First-principles data

* MgZnSi2P4O16 (No. 12): r2SCAN meta-GGA ⟨d_NN⟩ (Si site, 6-fold coordination) 1.783 Å